Computed values

We ran r2SCAN on hexagonal Ir3SrB2 (space group P6/mmm, #191) and found that its density of states within about 0.2 eV of the Fermi energy is 0.158 states/eV per atom, its orientationally averaged unscreened plasma frequency is 4.032 eV, its bare in-plane plasma frequency ωp,ab is 4.096 eV, its intraband plasma energy for polarisation parallel to the c axis is 3.902 eV, its directionally averaged resistivity–mean free path product is 22.76 10⁻¹⁶ Ω m² and its (ρλ)_ab is 22.50 10⁻¹⁶ Ω m². We ran HISS on hexagonal Al4MgSr (space group P6/mmm, #191) (+2% strain applied along the [11-20] axis) and found that its density of states within about 0.2 eV of the Fermi energy is 0.379 states/eV per atom. When trigonal V2O (space group P-3m1, #164) is calculated with LDA (VWN), the density of states within about 0.2 eV of the Fermi energy is 0.702 states/eV per atom and the mean magnitude of the group velocity on the Fermi surface is 2.445 10⁵ m/s. When tetragonal Hf2Ge (space group I4/mcm, #140) is calculated with rev-vdW-DF2, the density of states within about 0.2 eV of the Fermi energy is 0.406 states/eV per atom. When Sc2GaC (space group P63/mmc) is calculated with r2SCAN, the density of states within about 0.2 eV of the Fermi energy is 0.574 states/eV per atom. When trigonal TiTa2Si2C5 (space group P3m1, #156) ((11-20) plane strained biaxially by -4.5%, remaining dimensions unchanged) is calculated with rMS-RPBEl, the density of states within about 0.2 eV of the Fermi energy is 0.284 states/eV per atom. We ran BEEF-vdW on tetragonal PdNb2Zr2 (space group I4/mmm, #139) and found that its density of states within about 0.2 eV of the Fermi energy is 0.959 states/eV per atom. When Ta2NbB6 (space group P6/mmm) is calculated with HSE06, the density of states within about 0.2 eV of the Fermi energy is 0.279 states/eV per atom. When monoclinic Pb2Si3 (space group C2/m, #12) is calculated with PBEsol, the density of states within about 0.2 eV of the Fermi energy is 0.107 states/eV per atom, the Hill-averaged shear modulus GH is 28.87 GPa, the VRH-averaged elastic modulus E is 73.34 GPa, the VRH Poisson's ratio is 0.270, the isotropic aggregate VP is 3.845 km s⁻¹ and the transverse elastic wave velocity in the polycrystal is 2.158 km s⁻¹. We ran AM05 on orthorhombic Ni2Co3Mo3 (space group Pmm2, #25) and found that its density of states within about 0.2 eV of the Fermi energy is 1.115 states/eV per atom, its spin polarization near the Fermi level is -28.24 % and its maximum site-projected spin moment is 1.431 μ_B. When monoclinic TaW2TiC4 (space group P2/m, #10) is calculated with r2SCAN, the density of states within about 0.2 eV of the Fermi energy is 0.338 states/eV per atom. When the tetragonal MoTa(110) surface (space group P4mm, #99) (9.0-Å-thick slab) is calculated with r2SCAN+SOC, the density of states within about 0.2 eV of the Fermi energy is 0.811 states/eV per atom.